BaWO4(101) (I41/a) on Rb2HgO2(110) (I4/mmm), coincidence cell 2 was studied in r2SCAN+rVV10, where its interfacial work of separation equals 0.629 J/m2, its shortest interatomic distance across the interface equals 2.55 Å and its dipole potential step across the interface equals -0.268 eV.

Within r2SCAN+rVV10, GaSb(100) (F-43m) on BaO(100) (Fm-3m) is found to have an interfacial work of separation of 0.739 J/m2, a shortest interatomic distance across the interface of 1.82 Å and a dipole potential step across the interface of 2.22 eV.

NbRu(101) (P4/mmm) on Ti5Te4(110) (I4/m) was studied in r2SCAN+rVV10, where its interfacial work of separation equals 2.26 J/m2, its shortest interatomic distance across the interface equals 2.49 Å and its V_CPD equals 0.67 eV.

Immm CsS(011) on P-4m2 AlGaAs2(100) [zincblende (110)] was studied in r2SCAN+rVV10, where its interfacial work of separation equals 0.457 J/m2, its shortest interatomic distance across the interface equals 2.47 Å and its dipole potential step across the interface equals -2.22 eV.

RbCl(110) (Fm-3m) on MoTe2(0001) (P63/mmc), coincidence cell 2 was studied in r2SCAN+rVV10, where its interfacial work of separation equals 0.209 J/m2, its shortest interatomic distance across the interface equals 3.63 Å and its dipole potential step across the interface equals -0.280 eV.

Within r2SCAN+rVV10, Ti3InN(110) (Pm-3m) on HfSiS(001) (P4/nmm) is found to have an interfacial work of separation of 2.34 J/m2, a shortest interatomic distance across the interface of 2.34 Å and a V_CPD of -1.27 eV.

Pd(100) (Fm-3m) on ZnAl2S4(100) (Fd-3m) was studied in r2SCAN+rVV10 (remark: this method failed a lab check: work of separation), where its interfacial work of separation equals 2.16 J/m2.

KI(100) (Fm-3m) on Sr4P2O(001) (I4/mmm), coincidence cell 2 was studied in r2SCAN+rVV10, where its interfacial work of separation equals 0.253 J/m2, its shortest interatomic distance across the interface equals 3.53 Å and its dipole potential step across the interface equals -0.257 eV.